First-principles data

Sn2FeMgH6 (No. 38) by MACE-MPA-0 (machine-learned potential) => volume of the unit cell 251.9 Å³, number of atoms in the cell 20
Zr2SiGeO8 (I-4m2) by SCAN => unit cell volume 273.7 Å³, number of formula units Z 2
SnLa2S5 (No. 55) by r2SCAN+rVV10 => conventional cell volume (16 atoms) 359.5 Å³
ZrHf2Se3Te3 (No. 156) by r2SCAN+D3(BJ) => unit cell volume 250.5 Å³, number of formula units Z 1